Calculated properties

crystal, space group, functional, real relative permittivity (n² − k²) at 633 nm, ε2 at 633 nm
Y2CO, R-3m, r2SCAN meta-GGA, 6.8, 6.4
ZrCoZnIn, F-43m, r2SCAN meta-GGA, 4.0, 20
ScNiAl5, P4/mmm, r2SCAN meta-GGA, 9.4, 29
Ca2PdZn4Si3, P-4m2, r2SCAN meta-GGA, 9.4, 17